Compound & Symmetry & Case & Functional & Result \\
\hline
Ca1 Ru1 Y3 & P2_1/m & - & r2SCAN & V/N 30.1 A^3/atom \\
K3 Np1 O9 U2 & P-3m1 & - & r2SCAN & magnitude of the U spin magnetic moment with spin-orbit coupling 0.83 μB; magnitude of the Np spin magnetic moment with spin-orbit coupling 1.67 μB \\
Ba2 Be1 N2 & I4/mmm & -1.5% [100] uniaxial strain & HSE06 & calculated E_g 1.58 eV \\
Ba1 Mg2 Se3 & Immm & - & r²SCAN+rVV10 & elastic constant C44 35.1 GPa; elastic constant C55 19.4 GPa; elastic constant C66 28.7 GPa \\